Simulation summary

| crystal | space group | system | method | result |
|---|---|---|---|---|
| CdAsP | I2_12_12_1 | - | r2SCAN shifted to the HSE06 gap | calculated absorption onset relative to the band gap 0.87 eV; direct absorption edge (α = 10 μm⁻¹) 2.40 eV; 589 nm absorption coefficient due to k-conserving transitions 2.7 per μm; ideal solar cell efficiency η (thickness L = 0.5 μm, direct absorption) 12.7 % |
| Sr3Au2Al4 | C2/m | - | DFT-r2SCAN | density of electronic states at ε_F 0.49 per eV per atom |
| Y2CoIr4P3 | P-4m2 | - | r2SCAN + spin-orbit coupling | orbital moment μ_L of Co for spins parallel to the c axis 0.079 μ_B; orbital moment of Co for a-axis magnetisation 0.122 μ_B |
| Sc3Au3Sb4 | I-43d | - | DFT-r2SCAN | electron band mass 0.36 m_e |
| C17H15N3O4S | P-1 | F on O's site, site 2i at 0.48 0.56 0.74 | r2SCAN+rVV10 with HSE06 band edges | (+1/0) level's depth below the conduction band minimum 2.49 eV; (0/−1) level relative to the valence band maximum 2.46 eV |
| LiRa4Sb3O12 | Im-3m | - | DFT-r2SCAN | energy above the convex hull 0.0 meV atom⁻¹; cohesive energy E_c 4.75 eV/atom; ρ_calc 8.31 g/cm^3; ΔE_f with SOC -2.283 eV/atom |
| Sc3PdNi2 | P4/mmm | - | MACE-MPA-0 (machine-learned potential) | compression modulus 107 GPa |
| YCu2/GaN(000-1) metal-semiconductor junction | - | - | DFT-r2SCAN | specific interfacial energy 0.23 J/m^2 |